SrTa2Ir2 (I4/mmm) by r2SCAN => ε1 at 633 nm 5.6, ε2 at 633 nm 15
Y3MgRu2 (P4/mmm) by r2SCAN => ε1 at 633 nm -1.6, ε2 at 633 nm 15
Ca3MgN2 (C2/m) by r2SCAN+rVV10 => ε1 at 633 nm 5.9, ε2 at 633 nm 2.7
ScFe6Si6 (P6/mmm) by r2SCAN => ε1 at 633 nm 3.8, ε2 at 633 nm 20
Mg6Rh2Ag (P42/mnm) by r2SCAN => ε1 at 633 nm -5.5, ε2 at 633 nm 12
La5RhGa2 (Pbam) by r2SCAN => ε1 at 633 nm -3.0, ε2 at 633 nm 20
Pt3In8Ga (Pm-3m) by r2SCAN => ε1 at 633 nm -3.6, ε2 at 633 nm 20
Ti5Ru6Sb (Immm) by r2SCAN => ε1 at 633 nm 17, ε2 at 633 nm 30
Pd7Zn3 (C2/m) by r2SCAN => ε1 at 633 nm -8.7, ε2 at 633 nm 22
La6Mg2CoN (I4/m) by r2SCAN => ε1 at 633 nm -1.7, ε2 at 633 nm 16
elemental tin (Sn) (Pm-3m) by r2SCAN => ε1 at 633 nm -38, ε2 at 633 nm 8.1
Ag4Au4In (I4/mmm) by r2SCAN => ε1 at 633 nm -16, ε2 at 633 nm 5.0
Ca2Mn2Si2C (I4/mmm) by r2SCAN+rVV10 => ε1 at 633 nm 2.6, ε2 at 633 nm 15
Ru2ZnAl3 (P4/mmm) by r2SCAN => ε1 at 633 nm 2.7, ε2 at 633 nm 21
HfAgIn2 (P4/mmm) by r2SCAN => ε1 at 633 nm 6.7, ε2 at 633 nm 25
La2PSe (Pmmn) by r2SCAN+rVV10 => ε1 at 633 nm 4.8, ε2 at 633 nm 1.1
Ru2Rh9Pt (P4/mmm) by r2SCAN => ε1 at 633 nm -38, ε2 at 633 nm 36
CeAgSb2 (P4/nmm) by r2SCAN+rVV10 => ε2 at 633 nm 18
Sr5Pt2Au (I4/mcm) by r2SCAN => ε1 at 633 nm -5.1, ε2 at 633 nm 12
BaCuSn2 (Cmcm) by r2SCAN => ε1 at 633 nm 1.1, ε2 at 633 nm 15
ScPd5Au6 (Immm) by r2SCAN => ε1 at 633 nm -4.6, ε2 at 633 nm 20
Ru4RhAl5 (P4/mmm) by r2SCAN => ε1 at 633 nm -2.7, ε2 at 633 nm 5.5
La3MgO (Imm2) by r2SCAN+rVV10 => ε1 at 633 nm -7.6, ε2 at 633 nm 17
Pt2ZrIn (P63/mmc) by r2SCAN => ε1 at 633 nm 9.6, ε2 at 633 nm 9.0